Calculated properties

| compound | symmetry | method | unit cell volume (Z = 4) [Å³] |
|---|---|---|---|
| TbNaO2 | No. 141 | PET-OMat-S (machine-learned potential) | 225.9 |